Computed values

crystal; space group; case; theory; result
orthorhombic KHg2InSe4; I222; -; r2SCAN meta-GGA; "lowest ω_opt(Γ) (< 0 if imaginary) 35.86 1/cm; direction-averaged optical dielectric constant 5.796; n∞ (orientational average) 2.407"
tetragonal MgPb2S2Se; I4/mmm; at 8 GPa; DFT (PBEsol); lowest ω_opt(Γ) (< 0 if imaginary) 33.72 1/cm
orthorhombic SrLaIr; Cmcm; -; HSEsol; lowest ω_opt(Γ) (< 0 if imaginary) 27.72 1/cm
tetragonal Al2BSb3; I-4m2; -; DFT-LDA; lowest ω_opt(Γ) (< 0 if imaginary) 54.09 1/cm
gray arsenic; -; -; r2SCAN+D3(BJ); lowest ω_opt(Γ) (< 0 if imaginary) 188.0 1/cm
monoclinic K2YBiS4; P2/m; -; DFT-LDA; lowest ω_opt(Γ) (< 0 if imaginary) 65.83 1/cm
tetragonal SrCu2O2; I41/amd; -1.6% [110] uniaxial strain; r2SCAN meta-GGA; "lowest ω_opt(Γ) (< 0 if imaginary) 55.26 1/cm; direction-averaged optical dielectric constant 5.577; n∞ (orientational average) 2.362"
triclinic Cd2Zn4SeS5; P1; +1% [001] uniaxial strain; r2SCAN meta-GGA; "lowest ω_opt(Γ) (< 0 if imaginary) 51.66 1/cm; direction-averaged optical dielectric constant 5.644; n∞ (orientational average) 2.376"
tetragonal Co2Ni3Ag; P4/mmm; (001)-plane biaxial strain: -0.75%; DFT (PBEsol); lowest ω_opt(Γ) (< 0 if imaginary) 88.49 1/cm
tetragonal TaPt; P4/nmm; (100) in-plane biaxial strain of +3%, no out-of-plane cell relaxation; r2SCAN meta-GGA; lowest ω_opt(Γ) (< 0 if imaginary) 95.08 1/cm
tetragonal Li3Hg2In3Te8; P-4; -; DFT (PBEsol); lowest ω_opt(Γ) (< 0 if imaginary) 21.10 1/cm
monoclinic Y6N3S2O; C2/m; at the lattice parameters of Sc6N3S2O; r2SCAN meta-GGA; lowest ω_opt(Γ) (< 0 if imaginary) 168.8 1/cm